Calculated properties

Mg4Zn3 in P6_3/m / r²SCAN / density of states at the Fermi level: 0.26 per eV per atom